Calculated properties

According to vdW-DF-cx, SiSeS (P21/c, No. 14) has a unit cell volume (12 atoms) of 295.4 Å³.
At the MACE-MPA-0 (machine-learned potential) level, Ga2AlN3 (Cm, No. 8) shows a conventional cell volume (24 atoms) of 271.8 Å³.